DFT results

r²SCAN run on monoclinic Cr2 Ni6 Pd1 in No. 12 finished: resistivity times mean free path along worst axis = 16.4 ×10⁻¹⁶ Ω m²
r²SCAN run on Sc3Pt2Ga9 in Immm finished: resistivity times mean free path along worst axis = 39.4 ×10⁻¹⁶ Ω m²
r²SCAN run on Nb7Ir6 in R-3m finished: resistivity times mean free path along worst axis = 18.3 ×10⁻¹⁶ Ω m²
r²SCAN run on tetragonal Gd1 In1 Rh2 in No. 123 finished: resistivity times mean free path along worst axis = 45.7 ×10⁻¹⁶ Ω m², spin polarisation of current = -9 %
r²SCAN run on orthorhombic Au1 Mo5 Ta6 in No. 71 finished: resistivity times mean free path along worst axis = 19.9 ×10⁻¹⁶ Ω m²
r²SCAN run on tetragonal Ag1 Al4 Ca2 Ga3 in No. 115 finished: resistivity times mean free path along worst axis = 95.2 ×10⁻¹⁶ Ω m²
r²SCAN run on orthorhombic Ag1 Ba3 Ga4 in No. 59 finished: resistivity times mean free path along worst axis = 249 ×10⁻¹⁶ Ω m²
r²SCAN run on triclinic Cu4 Mn1 Zn7 in No. 2 finished: resistivity times mean free path along worst axis = 20.3 ×10⁻¹⁶ Ω m²